Computed values

titanium tantalum nitride Ti$_2$TaN$_3$ in Immm / PBEsol, quasi-harmonic to first order, at constant pressure, with the electrons' part, if any / heat capacity at constant pressure at 300 K by PBEsol 118.2 J/(mol K)
AcB2C2 in P4/mbm / PBEsol, quasi-harmonic to first order, at constant pressure / heat capacity at constant pressure at 300 K by PBEsol 74.0 J/(mol K)
Zr5GaSn3 in P63/mcm / PBEsol, quasi-harmonic to first order, at constant pressure, with the electrons' part, if any / heat capacity at constant pressure at 300 K by PBEsol 220.5 J/(mol K)
Sc5As3P in P4/nmm / PBEsol, quasi-harmonic to first order, at constant pressure / heat capacity at constant pressure at 300 K by PBEsol 212.4 J/(mol K)
HfZr in P-6m2 / PBEsol, quasi-harmonic to first order, at constant pressure / heat capacity at constant pressure at 300 K by PBEsol 50.2 J/(mol K)
zinc aluminum sulfide ZnAl$_2$S$_4$ in I-42m / PBEsol, quasi-harmonic to first order, at constant pressure / heat capacity at constant pressure at 300 K by PBEsol 150.5 J/(mol K)
zirconium platinum silicide ZrPtSi in F-43m / PBEsol, quasi-harmonic to first order, at constant pressure / heat capacity at constant pressure at 300 K by PBEsol 69.3 J/(mol K)
Cu6P2S in P-3m1 / PBEsol, quasi-harmonic to first order, at constant pressure, with the electrons' part, if any / heat capacity at constant pressure at 300 K by PBEsol 222.3 J/(mol K)
Nb$_5$B$_3$C in Cmcm / PBEsol, quasi-harmonic to first order, at constant pressure, with the electrons' part, if any / heat capacity at constant pressure at 300 K by PBEsol 174.6 J/(mol K)
protactinium copper silicide Pa$_2$CuSi$_3$ in P-6m2 / PBEsol, quasi-harmonic to first order, at constant pressure / heat capacity at constant pressure at 300 K by PBEsol 141.0 J/(mol K)
delta-Ni$_5$Ga$_3$ / PBEsol, quasi-harmonic to first order, at constant pressure, with the electrons' part, if any / heat capacity at constant pressure at 300 K by PBEsol 192.8 J/(mol K)
barium cobalt niobium oxide Ba$_2$CoNbO$_6$ in Fm-3m / PBEsol, quasi-harmonic to first order, at constant pressure / heat capacity at constant pressure at 300 K by PBEsol 203 J/(mol K)
Ta-Zn compound TaZn$_2$ in Fd-3m / PBEsol, quasi-harmonic to first order, at constant pressure, with the electrons' part, if any / heat capacity at constant pressure at 300 K by PBEsol 72.9 J/(mol K)
HoPd2Ge2 in P4/nmm / PBEsol, quasi-harmonic to first order, at constant pressure, with the electrons' part, if any / heat capacity at constant pressure at 300 K by PBEsol 124.5 J/(mol K)
Tm-Ir-Hg compound Tm$_4$IrHg$_3$ in Cmmm / PBEsol, quasi-harmonic to first order, at constant pressure, with the electrons' part, if any / heat capacity at constant pressure at 300 K by PBEsol 204.0 J/(mol K)
strontium titanium tantalum oxide Sr$_2$TiTaO$_6$ in I4/m / PBEsol, quasi-harmonic to first order, at constant pressure / heat capacity at constant pressure at 300 K by PBEsol 206 J/(mol K)
CaSc4P4 in I4/mmm / PBEsol, quasi-harmonic to first order, at constant pressure, with the electrons' part, if any / heat capacity at constant pressure at 300 K by PBEsol 205.2 J/(mol K)
calcite LuBO$_3$ / PBEsol, quasi-harmonic to first order, at constant pressure / heat capacity at constant pressure at 300 K by PBEsol 83.0 J/(mol K)
Cu-Zn compound CuZn$_3$ in Pnma / PBEsol, quasi-harmonic to first order, at constant pressure, with the electrons' part, if any / heat capacity at constant pressure at 300 K by PBEsol 100.4 J/(mol K)
Lu$_2$O$_2$(SO$_4$) in C2/c / PBEsol, quasi-harmonic to first order, at constant pressure, with the electrons' part, if any / heat capacity at constant pressure at 300 K by PBEsol 162.9 J/(mol K)
Rh-Pt-Al compound Rh$_4$Pt$_2$Al$_7$ in R-3m / PBEsol, quasi-harmonic to first order, at constant pressure, with the electrons' part, if any / heat capacity at constant pressure at 300 K by PBEsol 298 J/(mol K)
Zr$_5$SiBi$_3$ in P6$_3$/mcm / PBEsol, quasi-harmonic to first order, at constant pressure, with the electrons' part, if any / heat capacity at constant pressure at 300 K by PBEsol 219.6 J/(mol K)
CsCl-type YTl in Pm-3m / PBEsol, quasi-harmonic to first order, at constant pressure, with the electrons' part, if any / heat capacity at constant pressure at 300 K by PBEsol 51.2 J/(mol K)
CsCl-type LaMg / PBEsol, quasi-harmonic to first order, at constant pressure, with the electrons' part, if any / heat capacity at constant pressure at 300 K by PBEsol 50.0 J/(mol K)